First-principles data

We ran r2SCAN + SOC on free carriers (electrons) in Ba2Bi2O5 (space group P4/mmm, no. 123) (remark: The undoped crystal's own electrons and holes change the coefficient by 10 μV/K or more up to 10²⁰ per cm³ at 300 K, up to 10²⁰ at 600 K and up to 10²¹ at 900 K, and the second set's often at heavier doping and lower temperature too. Those values hang on the overlap, and on giving electrons and holes the same relaxation time. r2SCAN can close a real gap. HSE06 gives these bands no gap) and found that its maximum power factor divided by relaxation time at 300 K is 2.4 ×10¹⁰ W/(m K² s), its maximum power factor divided by relaxation time at 600 K is 8.3 ×10¹⁰ W/(m K² s) and its maximum power factor divided by relaxation time at 900 K is 16 ×10¹⁰ W/(m K² s).
When free carriers (electrons) in Ba3In2P4 (space group C2/c, no. 15) is calculated with HSE06 + SOC, the maximum power factor divided by relaxation time at 300 K is 17 ×10¹⁰ W/(m K² s), the maximum power factor divided by relaxation time at 600 K is 33 ×10¹⁰ W/(m K² s) and the maximum power factor divided by relaxation time at 900 K is 41 ×10¹⁰ W/(m K² s).
We ran HSE06 + SOC on free carriers (electrons) in Sr6HfO8 (space group Fm-3m, no. 225) and found that its maximum power factor divided by relaxation time at 300 K is 7.6 ×10¹⁰ W/(m K² s), its maximum power factor divided by relaxation time at 600 K is 26 ×10¹⁰ W/(m K² s) and its maximum power factor divided by relaxation time at 900 K is 49 ×10¹⁰ W/(m K² s).
We ran r2SCAN + SOC on hole carriers in La11Y5O24 (space group C2, no. 5) and found that its maximum power factor divided by relaxation time at 300 K is 3.7 ×10¹⁰ W/(m K² s), its maximum power factor divided by relaxation time at 600 K is 5.5 ×10¹⁰ W/(m K² s) and its maximum power factor divided by relaxation time at 900 K is 6.5 ×10¹⁰ W/(m K² s).